Zr2HfN4 in Pnma, no. 62 | hybrid DFT (HSE06) | energy of formation -1.63 eV/atom
AlCrRu2 in P4/mmm, no. 123 | DFT (r2SCAN) | energy of formation -0.33 eV/atom
CdMgSb2 in R3m, no. 160 | r²SCAN+rVV10 | energy of formation -0.10 eV/atom
Hg5Pd3Te in P-4m2, no. 115 | r²SCAN+rVV10 | energy of formation -0.16 eV/atom